r²SCAN run on Ga7PtSr2 (P-4m2, no. 115) finished: colour CIELAB (L*) = 82, colour CIELAB (a*) = -3, colour CIELAB (b*) = 2, colour CIELAB (C*) = 3